With SevenNet-0 (machine-learned potential), we obtain for BaHfO₈Pb₅ [Immm] a cell volume V (30 atoms) of 572.3 Å³.
Calculations on BiCo₂GaNb₂ [I-42d] with r²SCAN yield a cell volume V (24 atoms) of 405.9 Å³ and a volume per atom of 16.91 Å³.
Calculations on MgCoGaO4 [Imma] with r²SCAN yield a cell volume V of 277.2 Å³, a number of formula units Z of 4 and a volume per atom of 9.900 Å³.
With r2SCAN+rVV10, we obtain for CrO₆W [P2₁] a cell volume V (Z = 2) of 203.5 Å³.
Calculations on NbRu₃Si₂ [P4/mmm] with optB86b-vdW yield a cell volume V of 81.66 Å³ and a number of formula units Z of 1.
Calculations on 2H-silicon carbide [P6₃mc] with Tersoff (force field) yield a cell volume V (Z = 2) of 41.42 Å³ and a volume per atom of 10.36 Å³.
Calculations on Pb3HgSe4 [R-3m] with GGA-PBEsol yield a cell volume V (hexagonal axes) of 645.5 Å³ and a number of formula units Z of 3.
With GGA-PBEsol, we obtain for Al₃C₂NTi₆ [Cm] a cell volume V of 320.8 Å³ and a number of atoms in the cell of 24.
Calculations on Ca₂N₂Ni [C2/m] with HSE yield a cell volume V (20 atoms) of 304.6 Å³.
With r²SCAN, we obtain for AlFe₃Hf₂ [P6₃/mmc] a cell volume V of 177.7 Å³ and a number of formula units Z of 2.
Calculations on inverse trirutile Cr2WO6 [P42/mnm] with r2SCAN+U yield a cell volume V of 187.2 Å³ and a number of formula units Z of 2.
With HSE, we obtain for As₈Ca₅Ga₄Sr [C2] a cell volume V (36 atoms) of 897.7 Å³.
Calculations on GaLa₂P₃Rh₄ [P-4m2] with r²SCAN yield a cell volume V of 172.2 Å³ and a number of formula units Z of 1.
With r²SCAN, we obtain for Hf4Zr4Mo3WIr4 [P-43m] a cell volume V of 283.1 Å³ and a number of formula units Z of 1.
Calculations on Cu₁₆GaLa₁₅O₄₈ [Cm] with r2SCAN+U yield a cell volume V of 1848 Å³ and a number of atoms in the cell of 160.
Calculations on Al₃Mg₄Rh₈Si [Pm-3m] with GGA-PBEsol yield a cell volume V of 216.3 Å³, a number of atoms in the cell of 16 and a volume per atom of 13.52 Å³.
With r²SCAN, we obtain for Nb3B [Pm-3n] a cell volume V (8 atoms) of 121.3 Å³ and a volume per atom of 15.16 Å³.
With SevenNet-l3i5 (machine-learned potential), we obtain for wurtzite magnesium oxide a cell volume V of 48.84 Å³, a number of atoms in the cell of 4 and a volume per atom of 12.21 Å³.
With r2SCANh, we obtain for CsLu₂O₆Ta [C2/m] a cell volume V (20 atoms) of 399.2 Å³.
With GGA-PBEsol, we obtain for AgHfZr₂ [Cmmm] a cell volume V (8 atoms) of 165.1 Å³ and a volume per atom of 20.64 Å³.
With GGA-PBEsol, we obtain for Ag₂BiSbSe₄ [Cmme] a cell volume V (32 atoms) of 749.3 Å³ and a volume per atom of 23.42 Å³.
Calculations on HgS₂Zn [Pmn2₁] with GGA-PBEsol yield a cell volume V of 176.0 Å³ and a number of formula units Z of 2.
With GFN1-xTB (tight binding), we obtain for SnGe3 [I-42d] a cell volume V of 415.2 Å³, a number of formula units Z of 4 and a volume per atom of 25.95 Å³.
With r²SCAN, we obtain for BaLaMgO₆Ta [I-4] a cell volume V of 262.2 Å³, a number of atoms in the cell of 20 and a volume per atom of 13.11 Å³.
With r²SCAN, we obtain for InO₆YZn₃ [R3m] a cell volume V (hexagonal axes, 33 atoms) of 437.7 Å³ and a volume per atom of 13.26 Å³.
With PET-OMAD-S (machine-learned potential), we obtain for NaYW2O8 [I-4] a cell volume V (24 atoms) of 300.3 Å³ and a volume per atom of 12.51 Å³.
With MACE-MPA-0 (machine-learned potential), we obtain for Br₃Cl₃K₂Nb [R3m] a cell volume V (hexagonal axes) of 865.9 Å³ and a number of atoms in the cell of 27.
With r²SCAN, we obtain for Ag₂GeIn₂O₆ [C2/m] a cell volume V of 320.2 Å³, a number of formula units Z of 2 and a volume per atom of 14.55 Å³.
With r2SCAN+rVV10, we obtain for tungstenite (tungsten disulfide) [P6₃/mmc] a cell volume V of 108.4 Å³ and a number of formula units Z of 2.
Calculations on zinc sulfide [P3m1] with PET-OMat-S (machine-learned potential) yield a cell volume V (32 atoms) of 646.6 Å³ and a volume per atom of 20.21 Å³.
With HSE, we obtain for SnGeHfO6 [P312] a cell volume V (9 atoms) of 100.0 Å³.
Calculations on OZn₂ [P-4m2] with r²SCAN yield a cell volume V (Z = 26) of 989.8 Å³ and a volume per atom of 12.69 Å³.